Calculated properties

According to r2SCAN with HSE06's shift, amorphous Si50K25Na15Ge10 oxide (remark: a learned potential made the glass) has a theoretical optical band gap (Tauc) of 5.43 eV and a refractive index at 633 nm of 1.515.

According to r2SCAN with HSE06's shift, glassy GeAsSbTe (atomic ratio Ge:As:Sb:Te = 37:24:8:31) (remark: a learned potential made the glass; this method failed a lab check: Tauc gap, between like materials) has a theoretical optical band gap (Tauc) of 0.450 eV.

According to r2SCAN with HSE06's shift, glassy Si–Al–O (26.1 at.% Si, 8.7 at.% Al and 65.2 at.% O) (remark: a learned potential made the glass) has a theoretical optical band gap (Tauc) of 6.782 eV and a refractive index at 633 nm of 1.490.

According to r2SCAN with HSE06's shift, glassy InGeSbTe (atomic ratio In:Ge:Sb:Te = 12:11:18:59) (remark: a learned potential made the glass; this method failed a lab check: Tauc gap, between like materials) has a theoretical optical band gap (Tauc) of 0.641 eV.